Computed values

| formula | symmetry | system | method | remark | result |
|---|---|---|---|---|---|
| rhombohedral CaBi2MnO6 | #146 | at 300 K | r2SCAN+U | - | phonon frequency below which 50% of the heat is carried for a grain size of 100 nm 49 1/cm; phonon frequency below which 90% of the heat is carried for a grain size of 100 nm 234 1/cm |
| P63/mmc BN(0001) on F-43m CuCl(110) | - | - | r2SCAN+rVV10 with HSE06 band edges | - | VBO (BN relative to CuCl) -0.702 eV; CBO (BN relative to CuCl) 2.45 eV |
| tetragonal SrCrF4 | #140 | - | r2SCAN+U | - | bulk/shear modulus ratio 2.42; speed of longitudinal sound waves 5.24 km s⁻¹; sound velocity vT (shear mode) 2.71 km s⁻¹; Debye velocity 3.03 km s⁻¹; Debye temp. 368 K; glass limit of κ_lat 0.99 W/(m·K) |
| monoclinic Pb3Te2Br2 | #12 | - | LDA | doubtful: it includes the strain energy of another functional's geometry | ΔHf -0.65 eV/atom |
| monoclinic Li4CrSi5N10 | #8 | - | G0W0 from r2SCAN | - | minimum direct G0W0 band gap (r2SCAN starting point) 2.92 eV; difference between the direct and fundamental band gaps (G0W0 from r2SCAN) 0.02 eV |
| SnSi2CGe2 | Imm2 | - | BEEF-vdW | - | mean density of states in a window of roughly ±0.2 eV centred on EF 0.215 states/eV per atom |
| trigonal MgSnTeO6 | #163 | - | r²SCAN | - | density-of-states mass of conduction electrons 0.29 m_0; CB effective density of states at 300 K 4e+18 cm⁻³; ΔE to next CB 2.31 eV; hole effective mass 6.7 m_0; density-of-states mass md* for holes 16 m_0; NV (300 K) 1.7e+21 cm⁻³ |
| monoclinic ordered W0.5Mo0.5Ni | #6 | - | r²SCAN | - | imaginary part of the interband dielectric function at 0.5 eV 76; imaginary part of the interband dielectric function at 0.75 eV 61; imaginary part of the interband dielectric function at 1 eV 45; imaginary part of the interband dielectric function at 1.25 eV 37; imaginary part of the interband dielectric function at 1.5 eV 33; imaginary part of the interband dielectric function at 2 eV 30 |